At the r²SCAN+U level, cubic SrVF₆ (space group No. 225) shows a density ρ of 2.72 g cm⁻³ and a decomposition energy ΔEd (compound minus competing phases) of 31 meV atom⁻¹.
At the r²SCAN+rVV10 level, orthorhombic TeO₂ (tellurium(IV) oxide) (space group No. 28) shows a density ρ of 4.87 g cm⁻³ and an E_coh of 3.55 eV per atom. Experimentally, TeO2 (P41212) has a cohesive energy of 3.57 eV per atom (heats of formation). Experimentally, TeO2 (α (paratellurite), P41212) has a density of 6 g/cm³ (single crystal).
According to r2SCAN, tetragonal BaRh₂Be₂ (space group No. 139) has a density ρ of 7.04 g cm⁻³, an E_coh of 4.29 eV per atom and a density of states at the Fermi level of 0.42 per eV per atom.
At the PBE level, Gd4Ir3 (space group I-43d) shows a density ρ of 12.32 g cm⁻³, a decomposition energy ΔEd (compound minus competing phases) of 39 meV atom⁻¹, an E_coh of 5.95 eV per atom and a density of states at the Fermi level of 0.50 per eV per atom.
According to PBEsol, orthorhombic PtAg₃ (space group No. 47) has a density ρ of 13.37 g cm⁻³, a mean NN distance of 2.804 Å, a cell length a of 2.815 Å, a b of 4.040 Å, a cell parameter along the c axis of 5.666 Å and an average Ag-site bond length (12 nearest neighbors) of 2.837 Å.
According to r2SCAN, hexagonal Ce₂Ni₁₂P₇ (space group No. 174) has a density ρ of 7.62 g cm⁻³, a decomposition energy ΔEd (compound minus competing phases) of 25 meV atom⁻¹, an E_coh of 4.94 eV per atom and a density of states at the Fermi level of 0.74 per eV per atom.
According to r2SCAN, monoclinic LuCuS₂ (space group No. 8) has a density ρ of 6.39 g cm⁻³, a decomposition energy ΔEd (compound minus competing phases) of 8 meV atom⁻¹ and an E_coh of 5.08 eV per atom.
According to r²SCAN+rVV10, orthorhombic Cs₂CaMgBi₂ (space group No. 72) has a density ρ of 5.06 g cm⁻³, a decomposition energy ΔEd (compound minus competing phases) of 6 meV atom⁻¹ and an E_coh of 2.56 eV per atom.